Simulation summary

Crystal; Space group; Method; ΔEf [eV/atom]; measured
KAlSb4; Pnma; r²SCAN+rVV10; -0.3; -
aragonite (calcium carbonate); -; LDA; -2.6; formation enthalpy = -1207 kJ/mol (BaCO3 type, 298 K)